DFT results

## RbLuSe₂ (No. 166), at 600 K
r2SCAN+rVV10 results
ω at 50% κ_ph accumulation (100 nm grains): 55 cm^-1
ω at 90% κ_ph accumulation (100 nm grains): 108 cm^-1

## MgCoCr4O8 (F-43m), at 300 K
r2SCAN+U results
ω at 50% κ_ph accumulation (100 nm grains): 119 cm^-1
ω at 90% κ_ph accumulation (100 nm grains): 289 cm^-1

## Rb₂Th₂S₅ (No. 64), at 600 K
r2SCAN+rVV10 results
ω at 50% κ_ph accumulation (100 nm grains): 37 cm^-1
ω at 90% κ_ph accumulation (100 nm grains): 130 cm^-1

## Sr2FeO3Cl (P4/nmm), at 600 K
r2SCAN+U results
ω at 50% κ_ph accumulation (100 nm grains): 81 cm^-1
ω at 90% κ_ph accumulation (100 nm grains): 371 cm^-1